Computed values

BaAg2SiSe4 in I-42m; PET-OMat-S+D3(BJ) (machine-learned potential); volume of the unit cell (16 atoms): 408.8 Å³; volume per atom: 25.55 Å³
yttrium cobalt carbide (Y2CoC) in Immm; r²SCAN+rVV10; volume of the unit cell (8 atoms): 162.0 Å³
ceria (ceric oxide) in Fm-3m; r2SCAN; volume of the unit cell (12 atoms): 160.8 Å³; volume per atom: 13.40 Å³
Mg3S2Te in Immm; B3PW91; volume of the unit cell (Z = 2): 246.6 Å³; volume per atom: 20.55 Å³
As3Sc5Se3 in Pmm2; rMS-RPBEl; volume of the unit cell (Z = 1): 344.9 Å³; volume per atom: 31.35 Å³
potassium magnesium bismuth telluride (KMg2BiTe) in Pnma; HSE06+D3; volume of the unit cell (20 atoms): 586.8 Å³
Ba3Ca in Pm-3m; HSE06; volume of the unit cell: 248.5 Å³; number of formula units Z: 1
C12H12O2S in P1; r²SCAN+rVV10; volume of the unit cell: 520.6 Å³; number of formula units Z: 2
fluorite-type plumbic oxide; LDA; volume of the unit cell (12 atoms): 151.9 Å³
vanadium rhenium nitride (V5ReN4) in P-6m2; r2SCAN; volume of the unit cell (10 atoms): 96.90 Å³
MnPd2Cu5 in Pbam; r2SCAN; volume of the unit cell (Z = 2): 204.6 Å³
YIn5 intermetallic in Cmmm; r2SCAN; volume of the unit cell (12 atoms): 301.9 Å³; volume per atom: 25.16 Å³
lanthanum yttrium bismuth antimonide (La3Y2Bi4Sb) in Imm2; r2SCAN; volume of the unit cell: 689.0 Å³; number of atoms in the cell: 20
NiB4 in R-3m; MACE-MPA-0 (machine-learned potential); volume of the unit cell (hexagonal axes, Z = 3): 110.3 Å³
As2Ga3N2Sb in P3m1; PET-MAD-S 1.6 (machine-learned potential) (remark: doubtful: this method may have relaxed the cell to another structure than the given one); volume of the unit cell (Z = 1): 145.6 Å³
Au4BrClRb6 in I4/mmm; PBEsol+D3; volume of the unit cell: 700.5 Å³; number of formula units Z: 2
In6MoO12 in R-3; PBEsol; volume of the unit cell (hexagonal axes, 57 atoms): 700.5 Å³; volume per atom: 12.29 Å³
Cl (elemental chlorine) in Cmce; HSE06+D3; volume of the unit cell: 252.5 Å³; number of atoms in the cell: 8
Ti2Ru3Bi2 intermetallic in R3m; PET-MAD-S 1.6 (machine-learned potential); volume of the unit cell (hexagonal axes): 374.5 Å³; number of formula units Z: 3
YNiAg intermetallic in Cmcm; HSE06; volume of the unit cell: 228.0 Å³; number of atoms in the cell: 12
zirconium tantalum germanide (Zr2Ta3Ge4) in P2_1/c; r²SCAN+rVV10; volume of the unit cell (18 atoms): 310.5 Å³
Hf3ZrO8 in P-42m; PBEsol; volume of the unit cell: 131.3 Å³; number of formula units Z: 1
Ba2Fe2O5 (dibarium ferrite) in P4/mmm; HSE06; volume of the unit cell: 127.9 Å³; number of atoms in the cell: 9
BeCu2S4Si in I-42m; BEEF-vdW; volume of the unit cell: 274.6 Å³; number of atoms in the cell: 16
sodium platinum oxide (Na2Pt3O4) in Immm; MACE-MPA-0 (machine-learned potential); volume of the unit cell: 230.2 Å³; number of atoms in the cell: 18
Mg2SSe in P4/mmm; r2SCAN; volume of the unit cell: 75.87 Å³; number of formula units Z: 1; volume per atom: 18.97 Å³
body-centered cubic columbium; PBE; volume of the unit cell: 36.14 Å³; number of atoms in the cell: 2
vacancy-ordered double perovskite rubidium hexachlorostannate(IV); PBE; volume of the unit cell (Z = 4): 1140 Å³
thallium zinc vanadium fluoride (Tl2ZnV3F12) in C2/m; r²SCAN+U; volume of the unit cell (36 atoms): 568.8 Å³; volume per atom: 15.80 Å³
insizwaite (platinum dibismuthide); PET-MAD-S 1.6 (machine-learned potential); volume of the unit cell (12 atoms): 309.9 Å³
Mo6SbSe8 in R-3; PBE; volume of the unit cell (hexagonal axes): 964.4 Å³; number of formula units Z: 3; volume per atom: 21.43 Å³
W3Au intermetallic in Pm-3n; r2SCAN; volume of the unit cell (Z = 2): 128.3 Å³; volume per atom: 16.03 Å³